DFT results

r2SCAN meta-GGA gives Zr5CuPb3 (P63/mcm, #193) an incompressibility of 110 GPa.

r2SCAN meta-GGA gives P-site Si (site 2 of 3) in Al6AsP5 (Cm, #8) (site fraction 1/15) an a-axis lattice constant of 6.772 Å, a unit cell dimension b of 11.69 Å, a c of 6.782 Å, an average distance from the dopant site to its 4 nearest neighbors of 2.426 Å and a relative change in volume per atom of 0.785 %.

r2SCAN meta-GGA predicts that the Sr5CaO6(10-1) surface (C2/m, #12) (Sr5CaO6 termination above Sr5CaO6) has a γ_surf of 0.6 J/m².

r2SCAN shifted to the HSE06 gap predicts that NaLiSe (Pnma, #62) has a long-wavelength refractive index of 2.07, an electronic dielectric constant of 4.29, an index of refraction at 589 nm of 2.16, a Δn (long-wavelength limit) of 0.016, a refractive-index anisotropy at 589 nm of 0.021 and an Abbe coefficient of 16.

MACE-MPA-0+D3(BJ) (machine-learned potential) predicts that Th2SnPbS6 (Pm) (1 + 1 superlattice) has a Voigt–Reuss–Hill shear modulus of 29.03 GPa, a VRH-averaged elastic modulus E of 75.31 GPa, a highest Γ-point phonon frequency of the simulation cell of 311.1 cm^-1, a Poisson's ratio (Voigt–Reuss–Hill average) of 0.297, a polycrystalline longitudinal sound velocity of 3.879 km/s and a polycrystalline shear wave velocity of 2.084 km/s.

BLYP predicts that the (11-20) surface of K2AgCoH6 (P-3m1) (8.4 Å film) has a conduction band minimum below the vacuum level of 2.2 eV.

r2SCAN meta-GGA gives Be2BO2(BO3) (Ima2, #46) a cell volume per atom of 8 A^3/atom.

r2SCAN meta-GGA predicts that Ni3Ge (I4/mmm, #139) has a perceptual lightness L* of 82, an a* value of 0.00, a CIELAB b* of 9 and a CIELAB chroma C* of 9.